Within r²SCAN, K4Al3Si3O12Cl (P-43n) (remark: signs depend on the cell's orientation) is found to have an electrons' part of the Pockels coefficient (r41) of 0.01 pm/V.